Computed values

| Compound | Symmetry | Case | Theory | Remark | Result |
|---|---|---|---|---|---|
| V4Mn5Si | P4/mmm | - | r²SCAN | - | real part ε1 of the complex permittivity for 633 nm light 5.3; dielectric loss factor ε″ at 633 nm wavelength 21 |
| bismuthinite (bismuth sulfide) | - | S antisite on the Bi site (S_Bi), site 4c at 0.01 0.25 0.17 | HSE | - | E(+/-) - E_VBM 1.05 eV; E_CBM - E(+/-) 0.94 eV |
| PbRu(PO4)2 | C2/m | - | r²SCAN | - | c-axis hole effective mass 1.3 m_0; hole effective mass along b 3.9 m_0; effective mass of holes normal to the (100) plane 29 m_0 |
| Cu2PtMg | I-4m2 | - | r²SCAN | - | Vzz at the Mg nucleus -0.64 ×10²¹ V/m²; electric field gradient asymmetry η at the magnesium nucleus 0.00; magnitude of CQ(Mg) 3.08 MHz; highest zero-field quadrupole resonance frequency of the Mg nuclei 0.924 MHz |
| Y7CaN8 | Fm-3m | - | r²SCAN | - | E_form -1.78 eV atom⁻¹ |
| cubic LaS(100)/c-BN(100) | - | - | r²SCAN+rVV10 | this method failed a lab check: work of separation | interface separation energy 2.79 J m-2 |
| LaBi3Te6 | P21/m | - | r²SCAN+rVV10 | - | electron m* at 17° relative to the a axis 0.27 m_0; electron effective mass along the b axis 1.2 m_0; electron effective mass at 17° from the normal to the ab plane 1.2 m_0 |
| AlAgGeSe2S2 | C2 | - | r²SCAN | - | highest phonon frequency at q = 0 for the cell used in the calculation 437.5 cm^-1; mixing energy relative to AgAlGeSe4 and AgAlGeS4 in the I-4 structure 3.252 meV/atom |
| Ca2CuAs2 | C2/m | - | r²SCAN | - | Vzz at the Cu nucleus 7.57 ×10²¹ V/m²; electric field gradient asymmetry η at the copper nucleus 0.25; magnitude of CQ(Cu) 40.3 MHz; highest zero-field quadrupole resonance frequency of the Cu nuclei 20.3 MHz |
| ScFe4Zn8 | I4/mmm | - | r²SCAN | - | real part ε1 of the complex permittivity for 633 nm light 4.6; dielectric loss factor ε″ at 633 nm wavelength 21 |
| YTlFr2Br6 | Fm-3m | - | r²SCAN+rVV10 | - | minimum Y–Br interatomic distance 2.77 Å; minimum Tl–Br interatomic distance 3.12 Å; minimum Fr–Br interatomic distance 4.17 Å |
| Hf2W3Si4 | P21/c | - | r²SCAN | - | reflectance at 450 nm 45 %; reflectance at 550 nm 51 %; reflectance at 633 nm 55 %; reflectance at 650 nm 55 % |